Calculated properties

1. Pt(100) [Fm-3m]/RuP$_{2}$(101) [Pnnm] stack: r2SCAN+rVV10 (remark: this method failed a lab check: work of separation) work of separation 3.77 J/m²
2. Cu(111) on Ta2Si(101) (CuAl2 structure): r2SCAN+rVV10 work of separation 3.66 J/m², work of adhesion (at most twice the metal's surface energy) 3.66 J/m², contact angle 13 degrees, spacing 1.76 Å